First-principles data

r2SCAN meta-GGA predicts that HfMo2In2C2 (P6_3/mmc) has a volume of the conventional unit cell (Z = 2) of 214.3 Å³.
r2SCAN meta-GGA predicts that Fe2Co (I4/mmm) has a unit cell volume (Z = 2) of 69.12 Å³.
r2SCAN meta-GGA gives In2Al3As4Sb (I-4m2) a volume of the conventional unit cell of 525.4 Å³ and a number of formula units Z of 2.
r2SCAN+rVV10 predicts that Sr2Pd2Bi3 (Cmcm) has a cell volume (28 atoms) of 769.2 Å³ and a volume per atom of 27.47 Å³.
MACE-MPA-0+D3(BJ) (machine-learned potential) predicts that Ga5P3As2 (I-4m2) has a volume of the conventional unit cell of 425.2 Å³ and a number of formula units Z of 2.
DFT (PBE) gives ScFe6Sn6 (P6/mmm) a cell volume (Z = 1) of 221.9 Å³.
GFN1-xTB (tight binding) predicts that In8PAs6Sb (R3m) has a unit-cell volume (hexagonal axes, 48 atoms) of 1374 Å³.
r2SCAN meta-GGA predicts that Rb4BaCa3Zr2O10 (C2) has a cell volume V of 649.2 Å³, a number of formula units Z of 2 and a volume per atom of 16.23 Å³.
r2SCAN+U gives CaFeRuO4 (Pnma) a unit cell volume of 359.2 Å³ and a number of atoms in the cell of 28.
r2SCAN+rVV10 predicts that dialuminum tritelluride (Al2Te3) (Cc) has a unit-cell volume of 639.4 Å³ and a number of atoms in the cell of 20.
r2SCAN meta-GGA gives Bi3AsS3 (P21/m) a volume of the conventional unit cell (Z = 2) of 392.7 Å³.
DFT-LDA predicts that chromium monocarbide (CrC) (Fm-3m) (remark: doubtful) has a volume of the unit cell of 64.56 Å³ and a number of atoms in the cell of 8.
revTPSS gives dirubidium carbonate (Rb2CO3) (P2_1/c) a cell volume V (Z = 4) of 454.8 Å³.
PET-MAD-S 1.6 (machine-learned potential) gives Ga4NP2Sb (Fmm2) a unit-cell volume (32 atoms) of 614.5 Å³.
PET-OMat-S (machine-learned potential) gives Ag3Cl5 (C2/m) (remark: doubtful: it relaxed to a cell whose proportions differ from the given one's by over 8%) a unit cell volume of 431.8 Å³, a number of formula units Z of 2 and a volume per atom of 26.98 Å³.
r2SCAN+rVV10 gives half-Heusler TaRhSn a cell volume of 231.1 Å³ and a number of atoms in the cell of 12.